According to DFT (r2SCAN), a (211) slab of zinc-blende Sn₀.₅Ge₀.₅ has a surface energy of 0.9 J/m².